With r2SCAN meta-GGA, we obtain for silver(II) fluorosulfate (space group P2_1/c) a shear modulus of 6.1 GPa, a Young's modulus of elasticity of 16.4 GPa, a ν of 0.35, a calculated density of 3.09 g/cc, a B of 17.5 GPa and an elastic anisotropy index Aᵁ of 1.1.

Calculations on Dy2PdCu (space group P2_1/m) with r2SCAN meta-GGA yield a shear modulus of 27 GPa and a Young's modulus of elasticity of 72 GPa.